MgSiB4 (P6/mmm)
functional: MACE-MPA-0 (machine-learned potential)
average volume per atom: 9 Å³ per atom